Computed values

Buckingham (force field) run on anatase TiO2 finished: cell volume V = 136.0 Å³, number of atoms in the cell = 12
PBEsol run on orthorhombic ordered GaP0.4As0.6 (Imm2, No. 44) finished: cell volume V (20 atoms) = 432.1 Å³
SevenNet-0 (machine-learned potential) run on rhombohedral MgZnO2 (R-3m, No. 166) finished: cell volume V (hexagonal axes) = 119.1 Å³, number of formula units Z = 3, volume per atom = 9.927 Å³
r²SCAN run on orthorhombic FeCoNi (Pnma, No. 62) finished: cell volume V = 132.3 Å³, number of formula units Z = 4
HSE06 run on monoclinic Cd3BiI3 (Pm, No. 6) finished: cell volume V = 309.5 Å³, number of atoms in the cell = 7, volume per atom = 44.21 Å³
r2SCAN+rVV10 run on rhombohedral Th4Si3Bi (R-3m, No. 166) finished: cell volume V (hexagonal axes, 24 atoms) = 696.5 Å³, volume per atom = 29.02 Å³
PBE0 run on In3Al2P3As2 (R3m) finished: cell volume V (hexagonal axes) = 735.3 Å³, number of formula units Z = 3
r²SCAN run on orthorhombic W2C finished: cell volume V = 149.3 Å³, number of formula units Z = 4, volume per atom = 12.44 Å³
Stillinger-Weber (force field) run on trigonal Cd2HgS2Se (P3m1, No. 156) finished: cell volume V (Z = 1) = 155.1 Å³
r²SCAN run on R8 Si (R-3, No. 148) finished: cell volume V (hexagonal axes, 24 atoms) = 435.3 Å³, volume per atom = 18.14 Å³
HSE06 run on tetragonal CdHg2BeTe4 (I-4, No. 82) finished: cell volume V = 503.4 Å³, number of atoms in the cell = 16
PBE0 run on cubic PdGa (P213, No. 198) finished: cell volume V = 118.4 Å³, number of formula units Z = 4
LDA run on tetragonal IrCuAl2 (P4/mmm, No. 123) finished: cell volume V = 51.36 Å³, number of formula units Z = 1, volume per atom = 12.84 Å³
PBEsol run on tetragonal Rb2KHoF6 (I4/m, No. 87) finished: cell volume V = 389.7 Å³, number of atoms in the cell = 20
SCAN run on cubic Mo (Im-3m, No. 229) finished: cell volume V = 31.08 Å³, number of atoms in the cell = 2
r2SCAN+rVV10 run on tetragonal Cs2PuI2Cl2 (I4/mmm, No. 139) finished: cell volume V (Z = 2) = 591.5 Å³, volume per atom = 42.25 Å³
r2SCAN+rVV10 run on rhombohedral La6NbO12 (R-3, No. 148) finished: cell volume V (hexagonal axes) = 907.4 Å³, number of formula units Z = 3, volume per atom = 15.92 Å³
HSE06 run on orthorhombic Ba2CdAs2 (Ibam, No. 72) finished: cell volume V = 655.5 Å³, number of atoms in the cell = 20
r²SCAN run on hexagonal LuFe4B (P6/mmm, No. 191) finished: cell volume V (12 atoms) = 152.8 Å³, volume per atom = 12.73 Å³
PBEsol run on monoclinic Ti2CoIrRh2 (P2/c, No. 13) finished: cell volume V = 324.6 Å³, number of formula units Z = 4
r2SCAN+D3(BJ) run on rhombohedral Pt3Cu2 (R-3m, No. 166) finished: cell volume V (hexagonal axes) = 206.1 Å³, number of atoms in the cell = 15, volume per atom = 13.74 Å³
r²SCAN run on rhombohedral YU2S2 (R-3m, No. 166) finished: cell volume V (hexagonal axes, Z = 3) = 297.9 Å³
PBEsol run on trigonal InMnVH6 (P312, No. 149) finished: cell volume V = 89.32 Å³, number of atoms in the cell = 9
PET-OMAD-S (machine-learned potential) run on chalcopyrite AgAlS2 (I-42d, No. 122) finished: cell volume V = 331.1 Å³, number of atoms in the cell = 16, volume per atom = 20.69 Å³